{"compound": "Ir1 O7 Sm3", "space_group": "Pm, #6", "method": "r2SCAN", "θCW without 4f moments [K]": -69}
{"compound": "double perovskite Sr2DyRuO6", "method": "r2SCAN", "θCW without 4f moments [K]": -203}